hexagonal CdS(11-20) covered by trigonal Sb2Te(0001) by r2SCAN+rVV10 -> shortest film–substrate distance 3.09 angstrom, interface dipole (ID) -0.57 eV
Pm-3m NiAl(110) on I41md TaAs(001), fit 2 by r2SCAN+rVV10 -> shortest film–substrate distance 2.56 angstrom, interfacial contact potential 0.495 eV
P4/mmm MnPt(110) on P-4m2 CdZnTe2(100) [zincblende (110)] by r2SCAN+rVV10 -> shortest film–substrate distance 2.41 angstrom, interface dipole (ID) 0.477 eV
orthorhombic PtO2(100) covered by L21 Co2MnAl(110) by r2SCAN+rVV10 -> shortest film–substrate distance 1.84 angstrom, interface dipole (ID) -1.97 eV
rhombohedral MgTiO3(0001) covered by cubic PtSn2(111) by r2SCAN+rVV10 -> shortest film–substrate distance 2.62 angstrom, interface dipole (ID) 1.37 eV
trigonal MgCl2(0001) covered by 1T'-MoTe2(001) by r2SCAN+rVV10 -> shortest film–substrate distance 3.86 angstrom, interface dipole (ID) 0.143 eV
hexagonal BN(0001) covered by tetragonal Zr2Si(101) by r2SCAN+rVV10 -> shortest film–substrate distance 2.82 angstrom, interface dipole (ID) 0.927 eV
InSe(0001) [P63/mmc] covered by trigonal Ni2In3(01-11) by r2SCAN+rVV10 -> shortest film–substrate distance 2.41 angstrom, interface dipole (ID) -0.106 eV